Computed values

When Fe_Nb in orthorhombic KCu2NbSe4 (No. 40) (at the chemical potential limit most favorable to the defect) is calculated with r²SCAN+rVV10 with HSE06 band edges, the formation energy with Fermi level in mid gap is 0.35 eV.